{"formula": "NaO6SbSr3", "sg": "No. 167", "case": "300 K", "xc": "r²SCAN", "phonon frequency below which 50% of the heat is carried for a grain size of 100 nm [1/cm]": 78, "phonon frequency below which 90% of the heat is carried for a grain size of 100 nm [1/cm]": 208}
{"formula": "CsLuS2 (cesium lutetium sulfide)", "sg": "No. 194", "case": "300 K", "xc": "r2SCAN+rVV10", "phonon frequency below which 50% of the heat is carried for a grain size of 100 nm [1/cm]": 63, "phonon frequency below which 90% of the heat is carried for a grain size of 100 nm [1/cm]": 114}
{"formula": "Cu2ScCrO4 (copper scandium chromium oxide)", "sg": "No. 164", "case": "600 K", "xc": "r2SCAN+U", "phonon frequency below which 50% of the heat is carried for a grain size of 100 nm [1/cm]": 133, "phonon frequency below which 90% of the heat is carried for a grain size of 100 nm [1/cm]": 311}
{"formula": "ordered Cd0.2Zn0.8Te0.8S0.2", "sg": "No. 44", "case": "300 K", "xc": "r2SCAN+rVV10", "phonon frequency below which 50% of the heat is carried for a grain size of 100 nm [1/cm]": 45, "phonon frequency below which 90% of the heat is carried for a grain size of 100 nm [1/cm]": 94}